Calculated properties

1. SnZrO4 in I-4m2: PBEsol volume of the conventional unit cell 168.9 Å³, number of atoms in the cell 12
2. ZrO2 in I4/mmm: r2SCAN volume of the conventional unit cell 355.9 Å³, number of formula units Z 8, volume per atom 14.83 Å³